Calculated properties

tetragonal Zn$_2$AsI [I-42d, no. 122], light: lamp, lifetime: 1, gap: HSE06, bands: semilocal, shift: -0.2 / HSE06, with r²SCAN's spin-orbit correction and a shift set by hand (remark: with an input set by hand) / calculated band gap in the cell: 1.77 eV